crystal, theory, shortest distance across [Å], interface dipole [eV]
rhombohedral Ni3Se2 (10-11)/Nowotny–Juza LiZnP (110) interface, r²SCAN+rVV10, 2.28, 1.07
tetragonal Zr2Ni (110)/monoclinic Ga4GeO8 (20-1) interface, r²SCAN+rVV10, 2.23, -2.83